Calculated properties

When PtGe2 [P21/c] is calculated with DFT-r2SCAN, the energy above hull is 18 meV/atom, the cohesive energy is 4.80 eV/atom, the states at Fermi level is 0.40 per eV per atom, the unenhanced Sommerfeld coefficient is 2.82 mJ/(mol K²), the density is 10.26 g/cm³ and the formation energy with spin-orbit coupling is -0.311 eV/atom. When ZnRh6Zr5 [No. 71] is calculated with DFT-r2SCAN, the energy above hull is 76 meV/atom, the cohesive energy is 6.00 eV/atom, the states at Fermi level is 0.71 per eV per atom, the unenhanced Sommerfeld coefficient is 20.0 mJ/(mol K²) and the density is 9.28 g/cm³.